YF3 (010)/Ba2ZnN2 (001) interface by r²SCAN+rVV10 with HSE06 band edges -> ΔEv (film relative to the substrate) -8.74 eV, ΔEc (film relative to the substrate) 0.39 eV
RhPtSbO6 in P-31c, No. 163 by r2SCAN meta-GGA -> bandgap (r2SCAN, SOC not included) 0.80 eV
ZnPdLa2As2O2 in P-4m2, No. 115, uniaxial strain ∥ [100]: +0.8% by HSE06 hybrid DFT -> calculated electronic band gap 0.00 eV
PtPdCo in Cmcm, No. 63 by r2SCAN meta-GGA -> ρλ product along the least favorable axis 16.6 ×10⁻¹⁶ Ω m², spin polarization P of the electric current 37 %
VO2 in Pbca by r²SCAN+U -> E_hull 6 meV/atom, calculated density 4.47 g/cm³ [lab value: VO2 (P21/c): density = 4.654 g/cm³]
FeSbTe in P21/c by PBEsol+DMFT at 600 K with a fixed double counting -> minimum of the magnetic-ion character at the VBM and at the CBM (DMFT, 0 if gapless or if the gap is set by a wide band) 0.00 %
NiB (111) deposited on LiF (100) by r²SCAN+rVV10 (remark: this method failed a lab check: work of separation) -> ideal work of separation 0.350 J/m^2
Ta2CuAl5 in P4/mmm by GGA-PBEsol -> softest optical mode frequency at q = 0 (negative if unstable) 38.83 1/cm
Al9MgSc2 in P4/mmm, No. 123 by r2SCAN meta-GGA -> average partial charge on scandium by Bader partitioning 1.27 e, average partial charge on magnesium by Bader partitioning 1.58 e, average partial charge on aluminum by Bader partitioning -0.46 e
CaNiSn in C2/m by r2SCAN meta-GGA -> density of states at the Fermi level 0.55 per eV per atom
PtMgLa2O6 in P21/c, No. 14, F_O, 4e site (0.34, 0.21, 0.04) by r²SCAN with HSE06 band edges -> no-phonon line energy for hole trapping by the defect in charge state 0 2.09 eV, relaxation energy E_rel (hole capture, initial charge 0) 1.25 eV, mean energy of the phonons coupled to hole capture by a centre of charge 0 47 meV, lower bound on the Huang–Rhys factor S for hole capture in charge state 0 26.6, classical energy barrier for hole capture by multiphonon emission at charge 0 0.14 eV, emission maximum assuming radiative hole capture by a center of charge 0 0.84 eV
ordered CuAlTe0.5Se1.5 in C2, No. 5, n-type carriers by HSE06 with spin–orbit coupling -> peak relaxation-time-normalized power factor at 600 K with S at least 100 μV K⁻¹ in absolute value 4.5 ×10¹⁰ W/(m K² s), peak relaxation-time-normalized power factor at 900 K with S at least 100 μV K⁻¹ in absolute value 8.8 ×10¹⁰ W/(m K² s)
HgF2 (111) deposited on BaCO3 (100) by r²SCAN+rVV10 -> ideal work of separation 0.80 J/m^2, minimum atom–atom distance between film and substrate 2.11 angstrom, interface dipole (ID) 0.32 eV
AcCsTeSe in R3m, No. 160 by GGA-PBEsol -> average volume per atom 40.8 Å3/atom
SnTi2PbO6 in Amm2, No. 38, (001) plane strained biaxially by +1.2% by r2SCAN meta-GGA -> a-axis lattice constant 3.865 angstrom, lattice parameter b 7.698 angstrom, calculated density 6.426 g/cm³, nearest-neighbor distance averaged over all atoms 1.970 angstrom, shortest bond length from O to its first coordination sphere 1.723 angstrom, distance from oxygen to the furthest atom in its first coordination sphere 2.032 angstrom
ScKSiS4 in P21, No. 4 by r2SCAN meta-GGA -> electron effective mass me* along the b direction 1.3 mₑ, electron m* at 6° relative to the a axis 2.7 mₑ, effective electron mass at 6° to the ab-plane normal 22 mₑ
PtSc3Si3 in C2/m, No. 12 by r2SCAN meta-GGA -> shortest Si–Si bond length 2.38 angstrom, shortest Pt–Si bond length 2.40 angstrom, shortest Sc–Si bond length 2.78 angstrom
Ti2PbSrO6 in Amm2, No. 38 by r²SCAN with spin–orbit coupling -> energy separation of the spin-split valence bands 0.00 meV, valence-band spin-splitting constant 0.18 eV Å, energy separation of the spin-split conduction bands 0.00 meV
TaBa2O4 in I4/mmm, No. 139, uniaxial strain ∥ [001]: +0.8% by HSE12s -> calculated electronic band gap 0.00 eV
MnKBr3 in Pnma, No. 62, 300 K by r²SCAN+U+rVV10 -> third- to second-order force ratio F3/F2 in percent at classical thermal displacements 26, % of heat-carrying phonon scattering from 4ph processes 11, coherence contribution to lattice thermal conductivity in percent 24
Bi2HgFr4 in R-3m, No. 166 by r²SCAN+rVV10 shifted to the HSE06 gap -> n⊥c (λ = 589 nm) 2.83, refractive index at 589 nm for light polarized along c 4.81
Na2InAlSe3S in P1 by r²SCAN+SOC -> formation energy -1.15 eV/atom
AgRu2La6 in C2/m, No. 12 by r2SCAN meta-GGA -> ρλ product along the least favorable axis 31.7 ×10⁻¹⁶ Ω m²
Cu2SiS3 in Imm2, No. 44 by r2SCAN meta-GGA -> me* (DOS) 1.1 mₑ, NC (300 K) 2.9e+19 per cm³, energy separation between the two lowest conduction bands 1.98 eV, effective mass of a hole (m*h) 0.95 mₑ, hole DOS mass mdh 2.4 mₑ, Nv at 300 K 9.3e+19 per cm³